{"formula": "B6Ge", "sg": "R-3m", "xc": "SCAN", "remark": "doubtful: it includes the strain energy of another functional's geometry", "formation energy [eV/atom]": 0.1}
{"formula": "NaAlGe3O8", "sg": "R-3m", "xc": "HSE06 hybrid DFT", "formation energy [eV/atom]": -1.9}
{"formula": "RhPtCu6", "sg": "P4/mmm", "xc": "r2SCAN meta-GGA", "formation energy [eV/atom]": -0.1}
{"formula": "CuMg31O32", "sg": "Pm-3m", "xc": "r2SCAN meta-GGA", "formation energy [eV/atom]": -2.9}
{"formula": "Sr2La2O5", "sg": "Cmce", "xc": "PBE0", "formation energy [eV/atom]": -3.1}
{"formula": "Rb4SiS4", "sg": "P42/nmc", "xc": "r2SCAN+rVV10", "formation energy [eV/atom]": -1.4}
{"formula": "Bi4Cu4S9", "sg": "Pnma", "xc": "r2SCAN meta-GGA", "formation energy [eV/atom]": -0.3}
{"formula": "Sr3CaCuAgSb2", "sg": "Pm", "case": "2/2 SL", "xc": "MACE-MPA-0 (machine-learned potential)", "formation energy [eV/atom]": -0.6}
{"formula": "Ti3GeN", "sg": "Cmcm", "xc": "SevenNet-0 (machine-learned potential)", "formation energy [eV/atom]": -1.2}
{"formula": "Mg2Cu2Si", "sg": "C2/c", "xc": "r2SCAN meta-GGA", "formation energy [eV/atom]": -0.1}
{"formula": "NaAgBe2F6", "sg": "C2/c", "xc": "r2SCAN meta-GGA", "formation energy [eV/atom]": -3.0}
{"formula": "ordered Ba0.25Sr0.75CoO3", "sg": "P1", "xc": "r2SCAN+U", "formation energy [eV/atom]": -1.9}
{"formula": "Ba2PdPtCu6", "sg": "R-3m", "xc": "r2SCAN meta-GGA", "formation energy [eV/atom]": -0.2}
{"formula": "C8H12HgN2S2", "sg": "C2/c", "xc": "r2SCAN+rVV10", "formation energy [eV/atom]": -0.1}
{"formula": "MgCd6SeTe6", "sg": "R3m", "xc": "HSE06 hybrid DFT", "formation energy [eV/atom]": -0.7}
{"formula": "MoNi5", "sg": "Cmmm", "xc": "HSE06 hybrid DFT", "formation energy [eV/atom]": 0.2}
{"formula": "Pb3SeSI2", "sg": "Cm", "case": "1/1 SL", "xc": "r2SCAN meta-GGA", "formation energy [eV/atom]": -0.8}
{"formula": "PaOs", "sg": "Pm-3m", "xc": "r2SCAN meta-GGA", "formation energy [eV/atom]": -0.2}
{"formula": "K(H2SeO3)(HSeO3)", "sg": "P21/c", "xc": "r2SCAN+rVV10", "formation energy [eV/atom]": -1.1, "expt.": "K(H2SeO3)(HSeO3) (Pbcn): formation enthalpy = -1329.1 kJ/mol (polycrystal, 298.15 K, solution calorimetry)"}
{"formula": "Ca2ScTaO6", "sg": "P4/mmm", "xc": "DFT (PBEsol)", "formation energy [eV/atom]": -3.2}
{"formula": "BaV2SiO8", "sg": "C2/m", "xc": "r2SCAN meta-GGA", "formation energy [eV/atom]": -2.9}
{"formula": "LiCa3RuO6", "sg": "R-3c", "xc": "r2SCAN meta-GGA", "formation energy [eV/atom]": -2.5}
{"formula": "AuCu5P", "sg": "P4/mmm", "xc": "vdW-DF3-opt2", "formation energy [eV/atom]": 0.0}
{"formula": "Zn6S5O", "sg": "Pm", "xc": "SCAN", "remark": "doubtful: it includes the strain energy of another functional's geometry", "formation energy [eV/atom]": -1.0}